{"compound": "SrCo8P5", "space_group": "Pmmn, orthorhombic", "method": "DFT-PBE", "unit-cell volume [Å³]": 345.8, "number of formula units Z": 2}
{"compound": "α-tin(II) sulfide", "space_group": "Pnma, orthorhombic", "method": "MACE-MPA-0 (machine-learned potential)", "unit-cell volume (8 atoms) [Å³]": 209.1}
{"compound": "Ba4Zn4Pb3Sb4", "space_group": "P-42m, tetragonal", "method": "DFT (r2SCAN)", "unit-cell volume [Å³]": 500.2, "number of formula units Z": 1}
{"compound": "In5Ga3Se5S3", "space_group": "Pm, monoclinic", "method": "SevenNet-0+D3(BJ) (machine-learned potential)", "unit-cell volume (16 atoms) [Å³]": 427.6}
{"compound": "Be3ZnS2Se2", "space_group": "R3m, rhombohedral", "method": "PET-OMat-S (machine-learned potential)", "unit-cell volume (hexagonal axes, 24 atoms) [Å³]": 416.2, "volume per atom [Å³]": 17.34}
{"compound": "PdHfO4", "space_group": "P2/c, monoclinic", "method": "DFT (r2SCAN)", "unit-cell volume [Å³]": 137.4, "number of atoms in the cell": 12}
{"compound": "elemental sodium", "space_group": "R-3m, rhombohedral", "method": "PET-MAD-S 1.6 (machine-learned potential)", "unit-cell volume (hexagonal axes) [Å³]": 112.9, "number of atoms in the cell": 3}
{"compound": "VW3B8", "space_group": "P6/mmm, hexagonal", "method": "MACE-MPA-0 (machine-learned potential)", "unit-cell volume [Å³]": 102.0, "number of formula units Z": 1, "volume per atom [Å³]": 8.499}
{"compound": "hafnium monosilicide", "space_group": "Cmcm, orthorhombic", "method": "DFT (r2SCAN)", "unit-cell volume [Å³]": 134.7, "number of atoms in the cell": 8}
{"compound": "TaMoN", "space_group": "P4/nmm", "method": "DFT-PBE", "unit-cell volume [Å³]": 75.07, "number of formula units Z": 2}
{"compound": "ZrMo2NbN4", "space_group": "Cmmm", "method": "PET-MAD-S 1.6 (machine-learned potential)", "unit-cell volume [Å³]": 172.6, "number of atoms in the cell": 16}
{"compound": "C18H15NO2", "space_group": "P-1, triclinic", "method": "r2SCAN+rVV10", "unit-cell volume [Å³]": 650.2, "number of formula units Z": 2, "volume per atom [Å³]": 9.030}